Computed values

[DFT-r2SCAN] La3AmO7 (Cmcm): unit cell volume = 706.6 Å³, number of formula units Z = 4
[MS2] marcasite-type ruthenium diarsenide: unit cell volume = 98.82 Å³, number of atoms in the cell = 6
[r2SCAN+D3(BJ)] BiSF (P3m1): cell volume = 60.46 Å³, number of formula units Z = 1
[GFN1-xTB (tight binding)] InGaP2 (P-4m2): unit-cell volume = 289.5 Å³, number of formula units Z = 3
[MEAM (force field)] Ca3Mg (Cmcm): volume of the unit cell (Z = 4) = 592.8 Å³
[r2SCANh] AgCu8B8C31N32 (Cm): unit cell volume = 2544 Å³, number of formula units Z = 2
[GFN1-xTB (tight binding)] 1T-platinum disulphide (P-3m1) (remark: doubtful: it relaxed to a cell whose proportions differ from the given one's by over 8%): unit cell volume = 48.32 Å³, number of formula units Z = 1, volume per atom = 16.11 Å³
[r2SCANh] NaLiAl2S4 (Pc): unit cell volume (16 atoms) = 343.8 Å³, volume per atom = 21.49 Å³